Calculations on MnK<sub>2</sub>GeF<sub>6</sub> [No. 148] (+2% biaxial strain in the (0001) plane) with DD-RSH-CAM yield a theoretical band gap of 6.70 eV.
With PBEsol, we obtain for Pb<sub>3</sub>MgS<sub>3</sub>Se [No. 160] a theoretical band gap of 0.15 eV.
With HSE06, we obtain for Cd<sub>4</sub>Te<sub>3</sub>S [No. 215] a theoretical band gap of 1.43 eV.
With r2SCAN+rVV10, we obtain for the ruthenium palladium phosphide RuPd<sub>3</sub>P<sub>5</sub> [No. 15] (no spin) a theoretical band gap of 0.00 eV.